When 1L-MoSSe (Se side down) in contact with Ag(111) is calculated with r²SCAN+rVV10, the work of adhesion W_adh for rigid separation is 0.681 J/m^2, the height of the monolayer above the substrate surface is 2.799 Å, the WF of the contact is 4.581 eV and the vacuum level change (sheet-covered minus bare surface) is 0.394 eV. When C4Cl3CoO4Si (R3) (-0.75% uniaxial strain along [11-20]) is calculated with vdW-DF-cx (remark: doubtful), the electron band mass is 7.73 m_0. We ran DFT (r2SCAN) on hexagonal La3Mg3PdAu2 (P-62m) and found that its computed energy gap is 0.00 eV. When tetragonal Sc2RuGaC (P4/mmm) is calculated with DFT (r2SCAN), the density of states at the Fermi level is 0.48 per eV per atom.